First-principles data

PBEsol predicts that Si: silicon with 3 Si removed, in charge state −2, structure e8e39d has an energy relative to the starting structure of -1.34 eV.

PBEsol gives C: diamond with 1 Si added and 2 C removed, structure 1d1e71 an energy relative to the starting structure of -0.55 eV.

r2SCAN meta-GGA predicts that HfO2: monoclinic HfO2 with 1 Ag, 2 N and 1 H added, and 3 O removed, structure 01d19d has an energy relative to the starting structure of -0.50 eV.

PBEsol gives In2O3: In2O3 with 1 N and 2 H added, in charge state −1, structure 90e1c2 an energy relative to the starting structure of -3.52 eV.

r2SCAN meta-GGA predicts that MoS2: monolayer MoS2 with 1 Ni and 3 O added, structure 9c5ba9 has an energy relative to the starting structure of -4.80 eV.

PBEsol predicts that GaN: the GaN(10−10) surface with 1 B and 2 O added, and 1 N removed, structure 04ff52 has an energy relative to the starting structure of -4.56 eV.

PBEsol gives BN: monolayer hexagonal BN with 1 C and 1 O added, and 3 B removed, structure 629a8d an energy relative to the starting structure of -4.56 eV.

PBEsol gives InSe: monolayer InSe with 3 O and 1 Se added, structure 851793 an energy relative to the starting structure of -0.24 eV.

r2SCAN meta-GGA predicts that ZrO2: monoclinic ZrO2 with 1 C and 1 Y added, and 1 Zr removed, in charge state −1, structure 4ad6f3 has an energy relative to the starting structure of -0.20 eV.

PBEsol gives MoTe2: monolayer MoTe2 with 1 N, 1 O and 1 H added, and 1 Mo removed, structure 766a24 an energy relative to the starting structure of -2.74 eV.

PBEsol gives Ru: the Ru(0001) surface with 4 N added, structure ea2a1c an energy relative to the starting structure of -2.42 eV.

PBEsol predicts that WSe2: monolayer WSe2 with 3 Si added and 2 Se removed, structure a5fb7b has an energy relative to the starting structure of 0.79 eV.

PBEsol gives Cu: the Cu(100) surface with 1 Cu, 1 O and 1 H added, structure c09519 an energy relative to the starting structure of 0.04 eV.

PBEsol predicts that SiO2: α-quartz with 1 C, 1 Na and 1 O added, in charge state +1, structure 101113 has an energy relative to the starting structure of 0.78 eV.

PBEsol gives SiC: 4H-SiC with 4 C added and 1 Si removed, in charge state −2, structure 6bf334 an energy relative to the starting structure of -8.33 eV.

PBEsol predicts that AlN: AlN with 3 N, 1 Sc and 1 Si added, and 2 Al removed, in charge state +1, structure 11ab15 has an energy relative to the starting structure of 0.59 eV.